DFT results

Formula & Symmetry & Theory & Result \\
\hline
Hf$_{2}$S$_{3}$Se & #11 & r²SCAN+D3(BJ) & unit-cell volume 277.9 Å³; number of formula units Z 2; volume per atom 23.16 Å³ \\
NaCl-type SrS & - & DFT-PBEsol & cell volume V 212.6 Å³; number of atoms in the cell 8 \\
Ti$_{2}$Mg & #63 & DFT-PBEsol & conventional cell volume (Z = 4) 214.6 Å³ \\
one-dimensional long-period superstructure PdCu3 & P4/mmm & PET-OMat-S (machine-learned potential) & unit cell volume 357.4 Å³; number of formula units Z 7 \\
In$_{2}$PSb & #160 & DFT-PBEsol & unit-cell volume (hexagonal axes) 716.6 Å³; number of formula units Z 6 \\
PrNi$_{5}$ & #191 & DFT-r2SCAN & unit cell volume 82.86 Å³; number of formula units Z 1 \\
LaY3 & P-6m2 & DFT-r2SCAN & cell volume V (Z = 1) 139.6 Å³ \\
Nb2Ru3Ga & Cmmm & DFT-r2SCAN & cell volume V 180.0 Å³; number of formula units Z 2 \\
BaRuAs & #129 & r²SCAN+SOC & unit cell volume 174.8 Å³; number of formula units Z 2 \\
BaFe2Se3 & Pnma & PBE+D3 & conventional cell volume 566.2 Å³; number of formula units Z 4; volume per atom 23.59 Å³ \\
Cs$_{2}$KYH$_{6}$ & #123 & DFT-r2SCAN & volume of the conventional unit cell 201.7 Å³; number of atoms in the cell 10 \\
BAl$_{2}$AsSb$_{2}$ & #119 & PET-OMAD-S+D3(BJ) (machine-learned potential) & unit cell volume (Z = 2) 269.2 Å³ \\
K2RbBiF6 & Fm-3m & DFT-r2SCAN & cell volume V (Z = 4) 914.3 Å³ \\
NbPI & P-6m2 & DFT (LDA) & unit-cell volume (6 atoms) 128.8 Å³; volume per atom 21.47 Å³ \\
hcp Pb & P63/mmc & DFT-r2SCAN & unit-cell volume 61.88 Å³; number of atoms in the cell 2 \\
Li$_{6}$O(AsO$_{4}$)Cl & #216 & DFT-r2SCAN & unit cell volume (52 atoms) 586.6 Å³; volume per atom 11.28 Å³ \\
Ag$_{5}$Au$_{2}$ & #15 & DFT-r2SCAN & unit cell volume 486.6 Å³; number of formula units Z 4 \\
InSbS & #12 & r²SCAN+rVV10 & cell volume 353.6 Å³; number of formula units Z 4 \\
FrMnAs & P4/nmm & r²SCAN+rVV10 & volume of the conventional unit cell (Z = 2) 178.7 Å³ \\
Li$_{4}$Na$_{2}$HgPb & #123 & PET-OMat-S (machine-learned potential) & volume of the conventional unit cell 170.7 Å³; number of atoms in the cell 8 \\
Co2TiSi & Fm-3m & r²SCAN+D4 & cell volume V (16 atoms) 185.1 Å³ \\
CdSnS$_{3}$ & #160 & DFT (LDA) & volume of the conventional unit cell (hexagonal axes) 308.2 Å³; number of atoms in the cell 15 \\
Hf$_{4}$NiAl & #97 & PET-OMat-S (machine-learned potential) & unit-cell volume 228.9 Å³; number of atoms in the cell 12 \\
RuZrNbN$_{2}$ & #160 & DFT-PBEsol & unit-cell volume (hexagonal axes, 15 atoms) 182.7 Å³ \\
Dy2MnZn2Ge6 & Cmcm & DFT-PBE & volume of the unit cell 827.2 Å³; number of atoms in the cell 44 \\
Ba5SrLa2In8 & I4/mmm & DFT-r2SCAN & conventional cell volume 1153 Å³; number of formula units Z 2 \\
V$_{3}$Pd$_{2}$H$_{3}$ & #139 & DFT-r2SCAN & volume of the unit cell 151.8 Å³; number of atoms in the cell 16 \\
La$_{2}$CaTiO$_{6}$ & #148 & DFT-r2SCAN & volume of the unit cell (hexagonal axes) 409.6 Å³; number of atoms in the cell 30 \\
HfZr$_{2}$TiO$_{8}$ & #8 & WC & unit-cell volume (24 atoms) 323.1 Å³; volume per atom 13.46 Å³ \\
Ti$_{2}$Si & #129 & DFT-PBEsol & volume of the unit cell (6 atoms) 91.67 Å³; volume per atom 15.28 Å³ \\
Fr$_{2}$N$_{2}$Br & #12 & r²SCAN+rVV10 & volume of the conventional unit cell 306.7 Å³; number of atoms in the cell 10 \\
Ba$_{4}$Sr$_{4}$PbFe$_{4}$Hf$_{2}$O$_{16}$Br$_{6}$ & #53 & r²SCAN+U & unit cell volume (Z = 2) 1372 Å³ \\